First-principles data

With HSE06 + spin-orbit coupling, we obtain for holes in In2GaAs3 [I-4m2] a maximum power factor divided by relaxation time at room temperature with a Seebeck coefficient magnitude of at least 100 μV/K of 5.5 ×10¹⁰ W/(m K² s) and a maximum power factor divided by relaxation time at 600 K with a Seebeck coefficient magnitude of at least 100 μV/K of 22 ×10¹⁰ W/(m K² s).
With HSE06 + spin-orbit coupling, we obtain for electrons in KNbO3 [Amm2] a maximum power factor divided by relaxation time at room temperature with a Seebeck coefficient magnitude of at least 100 μV/K of 3.6 ×10¹⁰ W/(m K² s).
Calculations on electrons in Cu2SiS3 [Cmc21] with HSE06 + spin-orbit coupling yield a maximum power factor per unit relaxation time (PF/τ) at room temperature of 12 ×10¹⁰ W/(m K² s), a maximum power factor per unit relaxation time (PF/τ) at 600 K of 32 ×10¹⁰ W/(m K² s) and a maximum power factor per unit relaxation time (PF/τ) at 900 K of 49 ×10¹⁰ W/(m K² s).
Calculations on holes in SrCaZnAs2 [Cmc21] with r²SCAN + spin-orbit coupling (remark: The undoped crystal's own electrons and holes change the coefficient by 10 μV/K or more up to 10¹⁸ per cm³ at 900 K, and the second set's often at heavier doping and lower temperature too. Those values hang on the gap, and on giving electrons and holes the same relaxation time. r2SCAN usually makes a gap too narrow. HSE06 gives these bands a gap of 1.24 eV) yield a maximum power factor per unit relaxation time (PF/τ) at room temperature of 4.5 ×10¹⁰ W/(m K² s), a maximum power factor per unit relaxation time (PF/τ) at 600 K of 15 ×10¹⁰ W/(m K² s) and a maximum power factor per unit relaxation time (PF/τ) at 900 K of 28 ×10¹⁰ W/(m K² s).
Calculations on electrons in CdBeTe2 [I-42d] with HSE06 + spin-orbit coupling yield a maximum power factor divided by relaxation time at room temperature with a Seebeck coefficient magnitude of at least 100 μV/K of 12 ×10¹⁰ W/(m K² s).
With HSE06 + spin-orbit coupling, we obtain for electrons in ordered Mg0.5Hg0.5Se [R3m] a maximum power factor per unit relaxation time (PF/τ) at room temperature of 1.3 ×10¹⁰ W/(m K² s), a maximum power factor per unit relaxation time (PF/τ) at 600 K of 3.4 ×10¹⁰ W/(m K² s) and a maximum power factor per unit relaxation time (PF/τ) at 900 K of 6.2 ×10¹⁰ W/(m K² s).
Calculations on holes in MoSeS [P-3m1] with r²SCAN + spin-orbit coupling (remark: The undoped crystal's own electrons and holes change the coefficient by 10 μV/K or more up to 10¹⁹ per cm³ at 900 K, and the second set's often at heavier doping and lower temperature too. Those values hang on the gap, and on giving electrons and holes the same relaxation time. r2SCAN usually makes a gap too narrow. HSE06 gives these bands a gap of 1.26 eV) yield a maximum power factor per unit relaxation time (PF/τ) at room temperature of 4.1 ×10¹⁰ W/(m K² s), a maximum power factor per unit relaxation time (PF/τ) at 600 K of 9.1 ×10¹⁰ W/(m K² s) and a maximum power factor per unit relaxation time (PF/τ) at 900 K of 14 ×10¹⁰ W/(m K² s).
Calculations on holes in Li4WO5 [P-1] with HSE06 + spin-orbit coupling yield a maximum power factor per unit relaxation time (PF/τ) at room temperature of 20 ×10¹⁰ W/(m K² s), a maximum power factor per unit relaxation time (PF/τ) at 600 K of 23 ×10¹⁰ W/(m K² s) and a maximum power factor per unit relaxation time (PF/τ) at 900 K of 24 ×10¹⁰ W/(m K² s).
Calculations on electrons in CdZrF6 [Fm-3m] with HSE06 + spin-orbit coupling yield a maximum power factor per unit relaxation time (PF/τ) at room temperature of 3.4 ×10¹⁰ W/(m K² s), a maximum power factor per unit relaxation time (PF/τ) at 600 K of 9.9 ×10¹⁰ W/(m K² s) and a maximum power factor per unit relaxation time (PF/τ) at 900 K of 19 ×10¹⁰ W/(m K² s).
With r²SCAN + spin-orbit coupling, we obtain for electrons in HgVO3 [P-1] a maximum power factor per unit relaxation time (PF/τ) at room temperature of 9.9 ×10¹⁰ W/(m K² s), a maximum power factor per unit relaxation time (PF/τ) at 600 K of 19 ×10¹⁰ W/(m K² s) and a maximum power factor per unit relaxation time (PF/τ) at 900 K of 23 ×10¹⁰ W/(m K² s).
With r²SCAN + spin-orbit coupling, we obtain for holes in YAsS [Pnma] (remark: The undoped crystal's own electrons and holes change the coefficient by 10 μV/K or more up to 10¹⁹ per cm³ at 300 K, up to 10¹⁹ at 600 K and up to 10²⁰ at 900 K, and the second set's often at heavier doping and lower temperature too. Those values, of which some even have their sign reversed, hang on the gap, and on giving electrons and holes the same relaxation time. r2SCAN usually makes a gap too narrow) a maximum power factor divided by relaxation time at 900 K with a Seebeck coefficient magnitude of at least 100 μV/K of 84 ×10¹⁰ W/(m K² s).
Calculations on electrons in HfSn(PO4)2 [C2/m] with HSE06 + spin-orbit coupling yield a maximum power factor per unit relaxation time (PF/τ) at room temperature of 18 ×10¹⁰ W/(m K² s), a maximum power factor per unit relaxation time (PF/τ) at 600 K of 25 ×10¹⁰ W/(m K² s) and a maximum power factor per unit relaxation time (PF/τ) at 900 K of 26 ×10¹⁰ W/(m K² s).
Calculations on holes in Zn2GeO4 [R-3] with r²SCAN + spin-orbit coupling (remark: The holes are so heavy that they may hop rather than move in bands, which the calculation assumes) yield a maximum power factor per unit relaxation time (PF/τ) at room temperature of 13 ×10¹⁰ W/(m K² s), a maximum power factor per unit relaxation time (PF/τ) at 600 K of 15 ×10¹⁰ W/(m K² s) and a maximum power factor per unit relaxation time (PF/τ) at 900 K of 14 ×10¹⁰ W/(m K² s).
Calculations on holes in wurtzite InSb [P63mc] with HSE06 + spin-orbit coupling yield a maximum power factor per unit relaxation time (PF/τ) at room temperature of 3.0 ×10¹⁰ W/(m K² s), a maximum power factor per unit relaxation time (PF/τ) at 600 K of 9.4 ×10¹⁰ W/(m K² s) and a maximum power factor per unit relaxation time (PF/τ) at 900 K of 18 ×10¹⁰ W/(m K² s).
Calculations on electrons in Cs2PtH4 [P42/mnm] with HSE06 + spin-orbit coupling yield a maximum power factor per unit relaxation time (PF/τ) at room temperature of 19 ×10¹⁰ W/(m K² s), a maximum power factor per unit relaxation time (PF/τ) at 600 K of 34 ×10¹⁰ W/(m K² s) and a maximum power factor per unit relaxation time (PF/τ) at 900 K of 42 ×10¹⁰ W/(m K² s).
With r²SCAN + spin-orbit coupling, we obtain for electrons in wurtzite BeSe [P63mc] a maximum power factor divided by relaxation time at room temperature with a Seebeck coefficient magnitude of at least 100 μV/K of 48 ×10¹⁰ W/(m K² s).
Calculations on electrons in triclinic NbS3 with r²SCAN + spin-orbit coupling (remark: The undoped crystal's own electrons and holes change the coefficient by 10 μV/K or more up to 10¹⁹ per cm³ at 600 K and up to 10²⁰ at 900 K, and the second set's often at heavier doping and lower temperature too. Those values hang on the gap, and on giving electrons and holes the same relaxation time. r2SCAN usually makes a gap too narrow. HSE06 gives these bands a gap of 1.09 eV) yield a maximum power factor divided by relaxation time at room temperature with a Seebeck coefficient magnitude of at least 100 μV/K of 8.4 ×10¹⁰ W/(m K² s).
Calculations on electrons in Tl3TaS4 [I-43m] with r²SCAN + spin-orbit coupling yield a maximum power factor per unit relaxation time (PF/τ) at room temperature of 5.0 ×10¹⁰ W/(m K² s), a maximum power factor per unit relaxation time (PF/τ) at 600 K of 19 ×10¹⁰ W/(m K² s) and a maximum power factor per unit relaxation time (PF/τ) at 900 K of 33 ×10¹⁰ W/(m K² s).
With HSE06 + spin-orbit coupling, we obtain for holes in CaMgGe [Pnma] a maximum power factor divided by relaxation time at room temperature with a Seebeck coefficient magnitude of at least 100 μV/K of 2.5 ×10¹⁰ W/(m K² s) and a maximum power factor divided by relaxation time at 900 K with a Seebeck coefficient magnitude of at least 100 μV/K of 33 ×10¹⁰ W/(m K² s).
With HSE06 + spin-orbit coupling, we obtain for electrons in CdBeS2 [I-42d] a maximum power factor divided by relaxation time at 600 K with a Seebeck coefficient magnitude of at least 100 μV/K of 5.8 ×10¹⁰ W/(m K² s) and a maximum power factor divided by relaxation time at 900 K with a Seebeck coefficient magnitude of at least 100 μV/K of 11 ×10¹⁰ W/(m K² s).
With r²SCAN + spin-orbit coupling, we obtain for holes in Pb3TiO5 [P21] a maximum power factor per unit relaxation time (PF/τ) at room temperature of 4.5 ×10¹⁰ W/(m K² s), a maximum power factor per unit relaxation time (PF/τ) at 600 K of 10 ×10¹⁰ W/(m K² s) and a maximum power factor per unit relaxation time (PF/τ) at 900 K of 13 ×10¹⁰ W/(m K² s).
With HSE06 + spin-orbit coupling, we obtain for holes in Ga2SeS2 [Imm2] a maximum power factor divided by relaxation time at room temperature with a Seebeck coefficient magnitude of at least 100 μV/K of 11 ×10¹⁰ W/(m K² s).
With r²SCAN + spin-orbit coupling, we obtain for holes in forsterite (Mg2SiO4) [Pnma] a maximum power factor per unit relaxation time (PF/τ) at room temperature of 7.1 ×10¹⁰ W/(m K² s), a maximum power factor per unit relaxation time (PF/τ) at 600 K of 14 ×10¹⁰ W/(m K² s) and a maximum power factor per unit relaxation time (PF/τ) at 900 K of 16 ×10¹⁰ W/(m K² s).
With HSE06 + spin-orbit coupling, we obtain for holes in CuScHfS4 [Imma] a maximum power factor per unit relaxation time (PF/τ) at room temperature of 11 ×10¹⁰ W/(m K² s), a maximum power factor per unit relaxation time (PF/τ) at 600 K of 31 ×10¹⁰ W/(m K² s) and a maximum power factor per unit relaxation time (PF/τ) at 900 K of 53 ×10¹⁰ W/(m K² s).